Simulation summary

magnesium tin phosphide MgSnP₂ in I4̄2d by r2SCAN with HSE06 band edges => Fermi-level limit for hole doping measured upward from the top of the valence band 0.63 eV, n-type pinning energy below the conduction band minimum 0.15 eV
ordered Sr₀.₇₅Ca₀.₂₅HfO₃ in Pm by r2SCAN with HSE06 band edges => Fermi-level limit for hole doping measured upward from the top of the valence band 1.11 eV, n-type pinning energy below the conduction band minimum 0.31 eV
ordered AlSb₀.₂₅As₀.₇₅ in P4̄3m by r2SCAN+rVV10 with HSE06 band edges => Fermi-level limit for hole doping measured upward from the top of the valence band -0.36 eV, n-type pinning energy below the conduction band minimum -0.92 eV
CuGeAsS in R3m by r2SCAN with HSE06 band edges => Fermi-level limit for hole doping measured upward from the top of the valence band -0.77 eV, n-type pinning energy below the conduction band minimum -0.48 eV
Ge₇Si₂₅ in P1 by r2SCAN with HSE06 band edges (remark: only lower bounds) => Fermi-level limit for hole doping measured upward from the top of the valence band -1.49 eV, n-type pinning energy below the conduction band minimum -0.91 eV
spinel ZnGa₂O₄ by r2SCAN with HSE06 band edges => Fermi-level limit for hole doping measured upward from the top of the valence band 2.04 eV, n-type pinning energy below the conduction band minimum -0.42 eV
ordered Mg₀.₂Cd₀.₈Te in R3m by r2SCAN+rVV10 with HSE06 band edges => Fermi-level limit for hole doping measured upward from the top of the valence band -0.07 eV, n-type pinning energy below the conduction band minimum -0.17 eV
tetragonal YTaO₄ in I4₁/a by r2SCAN with HSE06 band edges => Fermi-level limit for hole doping measured upward from the top of the valence band 1.40 eV, n-type pinning energy below the conduction band minimum 1.08 eV
bismuth tantalum oxide Bi₄Ta₂O₁₁ in P1̄ by r2SCAN with HSE06 band edges => Fermi-level limit for hole doping measured upward from the top of the valence band 1.18 eV
tetragonal garnet CaGeO₃ by r2SCAN with HSE06 band edges => Fermi-level limit for hole doping measured upward from the top of the valence band 1.91 eV, n-type pinning energy below the conduction band minimum 0.24 eV
BaAl₂(P₂O₇)₂ in P1̄ by r2SCAN with HSE06 band edges (remark: only lower bounds) => Fermi-level limit for hole doping measured upward from the top of the valence band 1.27 eV, n-type pinning energy below the conduction band minimum 2.60 eV
yttrium zirconium oxide Y₄Zr₃O₁₂ in P1̄ by r2SCAN with HSE06 band edges => Fermi-level limit for hole doping measured upward from the top of the valence band 1.79 eV, n-type pinning energy below the conduction band minimum 1.00 eV
Ruddlesden-Popper Ba₂SnO₄ by r2SCAN with HSE06 band edges => Fermi-level limit for hole doping measured upward from the top of the valence band 0.77 eV, n-type pinning energy below the conduction band minimum -0.02 eV
YScO₂(O₂) in Cm by r2SCAN with HSE06 band edges (remark: only lower bounds) => Fermi-level limit for hole doping measured upward from the top of the valence band 0.25 eV
rhombohedral Bi₂Te₃ in R3̄m by r2SCAN+rVV10 with HSE06 band edges => Fermi-level limit for hole doping measured upward from the top of the valence band -0.15 eV, n-type pinning energy below the conduction band minimum -0.02 eV
Ca2SiS4 in Pnma by r2SCAN with HSE06 band edges (remark: only lower bounds) => Fermi-level limit for hole doping measured upward from the top of the valence band 0.18 eV, n-type pinning energy below the conduction band minimum 0.98 eV
ordered InAs₀.₂₅P₀.₇₅ in P4̄3m by r2SCAN+rVV10 with HSE06 band edges => Fermi-level limit for hole doping measured upward from the top of the valence band -0.47 eV, n-type pinning energy below the conduction band minimum -0.92 eV
CaB₄S₇ in Pmn2₁ by r2SCAN with HSE06 band edges => Fermi-level limit for hole doping measured upward from the top of the valence band 0.51 eV, n-type pinning energy below the conduction band minimum 1.60 eV
2H-MoSeS by r2SCAN+rVV10 with HSE06 band edges => Fermi-level limit for hole doping measured upward from the top of the valence band -1.42 eV, n-type pinning energy below the conduction band minimum -0.93 eV
copper molybdenum oxide Cu₂MoO₄ in Fddd by r2SCAN with HSE06 band edges => Fermi-level limit for hole doping measured upward from the top of the valence band -0.06 eV, n-type pinning energy below the conduction band minimum 1.25 eV
PdSe in P42/mbc by r2SCAN with HSE06 band edges (remark: only lower bounds) => Fermi-level limit for hole doping measured upward from the top of the valence band -0.64 eV, n-type pinning energy below the conduction band minimum -0.82 eV